| crystal | space group | case | theory | remark | result |
|---|---|---|---|---|---|
| Ta₂Nb₂AsSb₃ | No. 25 | - | DFT-PBEsol | without LO-TO splitting | ω_max(Γ) 249 1/cm |
| Ti₃TaW₄ | No. 35 | (010)-oriented surface, film thickness 9.0 Å | DFT-PBEsol | - | DOS within ~0.2 eV of EF 1.313 states/eV per atom |
| pyrochlore bismuth tin oxide | - | -2% axial strain in the [110] direction | DFT-HSE06 | - | calculated minimum vertical band gap 4.193 eV; median optical transition energy 7.492 eV |
| PdAuAl₄ | No. 123 | - | DFT-r2SCAN | - | interband imaginary permittivity ε″ at 3 eV 8.2; interband imaginary permittivity ε″ at 5 eV 5.5 |
| Ba2PtSn3 | Fmmm | - | DFT-r2SCAN | - | reflectance trough wavelength 450 nm; R_min at the reflectivity dip 37 % |
| CsPdAlF₆ | No. 62 | - | r2SCAN shifted to the HSE06 gap | - | static refractive index n(0) 1.52; electronic dielectric constant 2.32; index of refraction n for 589 nm light 1.54; long-wavelength refractive-index anisotropy 0.053; birefringence at 589 nm 0.069; V-number 41 |
| boron(III) fluoride | No. 14 | - | r2SCAN+rVV10 | - | elastic constant C46 2.3 GPa |
| HF | Cmcm | - | r2SCAN+rVV10 | - | volume 8.3 A^3/atom |
| CePt4In | F-43m | - | DFT-PBEsol | - | volume 18.0 A^3/atom |
| IrIn2 | Fddd | (011) surface, ending in In over Ir | DFT-r2SCAN | - | work function 4.33 eV |
| Ru4IrGa5 | P4/mmm | - | DFT-r2SCAN | - | elastic constant C11 348 GPa; elastic constant C12 169 GPa; elastic constant C13 171 GPa; elastic constant C33 351 GPa; elastic constant C44 115 GPa; elastic constant C66 118 GPa |
| Hf₆Zn₆N | No. 227 | - | DFT-r2SCAN | - | B0 124 GPa |